When platinum digermanide (Pnnm, No. 58) is calculated with r2SCAN, the volume of the conventional unit cell is 106.2 Å³ and the number of atoms in the cell is 6.
We ran HSE06 on CaBiNiTaO$_6$ (Pc, No. 7) and found that its cell volume V (20 atoms) is 241.8 Å³.
We ran PBEsol on MgZrCo$_4$ (F$\bar{4}$3m, No. 216) and found that its volume of the conventional unit cell is 307.7 Å³, its number of atoms in the cell is 24 and its volume per atom is 12.82 Å³.
We ran r2SCAN+SOC on AgIn$_4$ (I4/m, No. 87) and found that its unit cell volume is 238.9 Å³ and its number of formula units Z is 2.
When Sc$_3$PO$_7$ (R3m, No. 160) is calculated with MACE-MPA-0 (machine-learned potential), the cell volume V (hexagonal axes) is 445.2 Å³, the number of formula units Z is 3 and the volume per atom is 13.49 Å³.
When CsBeAs (C2/m) is calculated with vdW-DF3-opt1, the cell volume is 334.5 Å³ and the number of formula units Z is 4.
When C10H7Sb3 (P-1) is calculated with rVV10, the unit cell volume is 598.0 Å³ and the number of formula units Z is 2.
When alpha-dibasic lead sulfate is calculated with r2SCAN+rVV10, the cell volume V is 320.6 Å³ and the number of atoms in the cell is 20.
We ran r2SCAN on Li$_3$LuF$_6$ (P$\bar{3}$1c, No. 163) and found that its unit cell volume (Z = 2) is 212.8 Å³.
We ran PBE on SnPbSe$_2$ (P4/mmm, No. 123) and found that its conventional cell volume is 115.4 Å³ and its number of formula units Z is 1.
We ran r2SCAN on WMo$_2$MnB$_4$ (Amm2, No. 38) and found that its unit cell volume (16 atoms) is 159.5 Å³.
When Y3Zn3Ga8 (Immm) is calculated with r2SCAN, the volume of the conventional unit cell (Z = 2) is 510.2 Å³ and the volume per atom is 18.22 Å³.
We ran rSCAN on zinc-blende GaN (F-43m) and found that its unit cell volume is 93.51 Å³ and its number of formula units Z is 4.
We ran PET-OMAD-S+D3(BJ) (machine-learned potential) on CI$_3$F$_3$Si (C2/m, No. 12) (remark: doubtful: it relaxed to a cell whose proportions differ from the given one's by over 8%) and found that its unit cell volume (Z = 4) is 843.4 Å³ and its volume per atom is 26.35 Å³.
When CuIn$_3$O$_6$ (Ia$\bar{3}$, No. 206) is calculated with r2SCAN, the volume of the conventional unit cell (80 atoms) is 980.8 Å³.
When C$_{15}$H$_{14}$N$_2$OS$_2$ (P$\bar{1}$, No. 2) is calculated with r2SCAN+rVV10, the unit cell volume (68 atoms) is 696.3 Å³.